crystal, space group, method, remark, result
hexagonal LaCd5, P6/mmm, r2SCAN+D3(BJ), -, volume of the unit cell 142.2 Å³; number of atoms in the cell 6
tetragonal Ba2InO4, I4/mmm, HSEsol, -, volume of the unit cell (Z = 2) 227.7 Å³
monoclinic GaAl2P3, Cc, GFN1-xTB (tight binding), -, volume of the unit cell (24 atoms) 522.1 Å³; volume per atom 21.75 Å³
hexagonal Ti2PtPdIn2, P-6m2, r2SCAN, -, volume of the unit cell (6 atoms) 103.7 Å³; volume per atom 17.28 Å³
hexagonal V3Mo3Ge2Si, P-62m, HSE12s, -, volume of the unit cell 127.1 Å³; number of atoms in the cell 9
Ge4SSe2Te, R3m, LDA, doubtful: it relaxed to a cell whose proportions differ from the given one's by over 8%, volume of the unit cell (hexagonal axes) 522.4 Å³; number of formula units Z 3
hexagonal Na3Ca3AlSb4, P6_3mc, r2SCAN+rVV10, -, volume of the unit cell (Z = 2) 652.7 Å³
monoclinic Lu2Se3, C2/c, HSE12, -, volume of the unit cell (20 atoms) 546.5 Å³
cubic ZrPtPdIn, F-43m, PET-OMAD-S (machine-learned potential), -, volume of the unit cell 280.4 Å³; number of formula units Z 4; volume per atom 17.53 Å³
trigonal ordered In0.25Ga0.75Se, P3m1, LDA, -, volume of the unit cell (8 atoms) 196.4 Å³
rhombohedral Ga3AlBN5, R3m, HSE06, -, volume of the unit cell (hexagonal axes) 303.1 Å³; number of atoms in the cell 30
YNi2GeSi, I4mm, r2SCAN, -, volume of the unit cell 153.2 Å³; number of formula units Z 2
orthorhombic Pb3(PF6)F5, Amm2, r2SCAN+rVV10, -, volume of the unit cell 424.8 Å³; number of atoms in the cell 30
rhombohedral Mg2AlGa3O8, R-3m, HSE06, -, volume of the unit cell (hexagonal axes) 424.8 Å³; number of formula units Z 3
monoclinic Ag3Cu5O4, Cm, CHGNet 0.3.0+D3(BJ) (machine-learned potential), -, volume of the unit cell (Z = 2) 339.8 Å³
hexagonal La12PdAuIn4, P-62m, PBEsol, -, volume of the unit cell (18 atoms) 541.0 Å³; volume per atom 30.06 Å³
rhombohedral NaScSe2, R-3m, MACE-MPA-0 (machine-learned potential), -, volume of the unit cell (hexagonal axes) 282.5 Å³; number of atoms in the cell 12
rhombohedral SiO2, R-3, r2SCAN, -, "volume of the unit cell (hexagonal axes, 54 atoms) 967.1 Å³"
monoclinic KTlS5, Cm, MACE-MPA-0 (machine-learned potential), -, volume of the unit cell (Z = 2) 430.0 Å³; volume per atom 30.71 Å³
BaBiAuSe3, P21/m, r2SCAN+rVV10, -, volume of the unit cell (12 atoms) 340.8 Å³
orthorhombic Ca3CuZr4(AsO4)8, Fmm2, B3LYP, -, volume of the unit cell 2375 Å³; number of formula units Z 4
orthorhombic Pt2Ni, Cmcm, MACE-MPA-0 (machine-learned potential), -, volume of the unit cell (12 atoms) 171.4 Å³; volume per atom 14.29 Å³
monoclinic Bi5SbS2Te7, Cm, r2SCAN+D3(BJ), -, volume of the unit cell (30 atoms) 983.6 Å³
monoclinic KInGeO4, P2_1/m, r2SCAN, -, volume of the unit cell 218.4 Å³; number of formula units Z 2; volume per atom 15.60 Å³